Compound, Symmetry, Functional, Remark, Result
BaS2O7, P-1, r2SCAN meta-GGA, -, elastic stiffness constant C45 -2.3 GPa; elastic stiffness constant C46 0.3 GPa; elastic stiffness constant C56 4.5 GPa
Ca2Pt3GaSi4, P-4m2, r2SCAN meta-GGA, -, free-carrier plasma frequency 5.28 eV; Fermi-surface rms average of vF 7.40 ×10⁵ m/s; ρλ 13.4 ×10⁻¹⁶ Ω m²; lowest plasma frequency ωp 3.84 eV; maximum Drude plasma frequency 5.86 eV; resistivity scaling figure of merit ρλ for the best axis 11.2 ×10⁻¹⁶ Ω m²
intermetallic Rh5Au, P4/mmm, optB88-vdW, -, average DOS within approximately ±0.2 eV of the Fermi level 1.497 states/eV per atom
RhSbSe, P213, r2SCAN meta-GGA, -, dν/dP of the highest-wavenumber mode 3.3 cm-1/GPa; mode Grüneisen parameter of the highest-frequency phonon 1.65; minimum Grüneisen coefficient of vibrational modes with wavenumbers of at least 50 cm-1 0.7; B0 123 GPa
silver indium selenide AgInSe2, R3m, r²SCAN + SOC, "The undoped crystal's own electrons and holes change the coefficient by 10 μV/K or more up to 10²⁰ per cm³ at 300 K, up to 10²¹ at 600 K and up to 10²¹ at 900 K, and the second set's often at heavier doping and lower temperature too. Those values, of which some even have their sign reversed, hang on the overlap, and on giving electrons and holes the same relaxation time. r2SCAN can close a real gap. HSE06 gives these bands no gap", "σa/τ (undoped, 300 K) 28 ×10¹⁸ per Ω m s; σa/τ (undoped, 600 K) 34 ×10¹⁸ per Ω m s; σa/τ (undoped, 900 K) 41 ×10¹⁸ per Ω m s; σc/τ (undoped, 300 K) 6.7 ×10¹⁸ per Ω m s; σc/τ (undoped, 600 K) 8.7 ×10¹⁸ per Ω m s; σc/τ (undoped, 900 K) 11 ×10¹⁸ per Ω m s"
intermetallic HfCoIn, Cmcm, r2SCAN meta-GGA, -, mean Hf Bader volume 14.9 Å^3; mean Co Bader volume 16.3 Å^3; mean In Bader volume 23.6 Å^3
rubidium lanthanum samarium telluride Rb3La2SmTe6, C2/m, r²SCAN+rVV10, -, conduction-band density-of-states effective mass 1.4 m_e; conduction-band effective DOS at 300 K 4.2e+19 per cm³; splitting between the lowest and second-lowest conduction bands 0.16 eV; valence-band hole effective mass 0.71 m_e; hole density-of-states effective mass 1.3 m_e; effective density of states for holes at T = 300 K 3.8e+19 per cm³
CaLaFeSnO6, Pc, r²SCAN+U, -, formation energy from the elements -2.69 eV per atom